DFT results

PdHg (No. 194); PBEsol; mean linear thermal expansion at 300 K in the full quasi-harmonic approximation by PBEsol: 19.9 10⁻⁶/K; share of the positive part of the expansion at 300 K that modes with a negative Grüneisen parameter cancel, by PBEsol: 0.00 %